Computed values

## ErFeIr [Imma]
DFT-r2SCAN results
remark: 4f moments left out
magnetic moment: 2.7 μB per formula unit